When cubic Mn2PdS4 (Fd-3m) is calculated with r²SCAN, the rigidity modulus is 26.8 GPa, the Young's modulus (Y) is 72.3 GPa, the Poisson's ratio ν is 0.35, the D_calc is 4.60 g/cm3, the inverse volume compressibility is 81.1 GPa and the universal elastic anisotropy index is 0.19.